HSE06 + SOC predicts that mobile electrons in BaInAsO [Pmc2$_{1}$] has a (S²σ/τ)_max at T = 900 K subject to abs(S) ≥ 100 μV/K of 16 ×10¹⁰ W/(m K² s).